Q: What does r2SCAN+rVV10 give for triclinic HfCO4 (P-1)?
A: The calculated min. direct gap is 5.26 eV.

Task: estimate the HSE result for CsB4H (I4/mmm).
Answer: calculated min. direct gap 1.12 eV